hybrid DFT (HSE06) predicts that a random alloy of Sc0.875Y0.125VO4 in I41/amd has a computed band gap of 4.19 eV.

DFT (r2SCAN) predicts that CaScPO in Pmma, #51 has a computed band gap of 0.26 eV.

hybrid DFT (HSE06) gives K<sub>2</sub>HOCl in P2<sub>1</sub>/m, #11 a computed band gap of 5.51 eV.

hybrid DFT (HSE06) predicts that TlSmS<sub>2</sub> in R-3m, #166 (remark: 4f levels left out) has a computed band gap of 2.19 eV.

rVV10 predicts that WTa<sub>2</sub>S<sub>2</sub>Se<sub>4</sub> in Cm, #8 (remark: doubtful: the gap is so narrow that the bands may be crossed or inverted) has a computed band gap of 0.05 eV.

hybrid DFT (HSE06) predicts that CoMn<sub>2</sub>Fe<sub>3</sub>(PO<sub>4</sub>)<sub>6</sub> in P1, #1 has a computed band gap of 2.26 eV.

r2SCAN+rVV10 gives Rb<sub>2</sub>MnU<sub>2</sub>Se<sub>6</sub> in C2/m, #12 a computed band gap of 0.00 eV.

hybrid DFT (HSE06) gives RbSrPSe<sub>4</sub> in P2<sub>1</sub>/m, #11 a computed band gap of 2.52 eV.

hybrid DFT (HSE06) predicts that KLi<sub>2</sub>NpI<sub>6</sub> in R3, #146 has a computed band gap of 3.58 eV.

hybrid DFT (HSE06) gives KNa<sub>4</sub>CuO<sub>2</sub>Se in P4/mmm, #123 (+1.5% axial strain in the [001] direction) a computed band gap of 2.75 eV.

DFT (r2SCAN) gives Y<sub>2</sub>ScFe<sub>9</sub> in R-3m, #166 a computed band gap of 0.00 eV.

hybrid DFT (HSE06) predicts that TiGe<sub>2</sub>O<sub>6</sub> in C2/c, #15 has a computed band gap of 5.13 eV.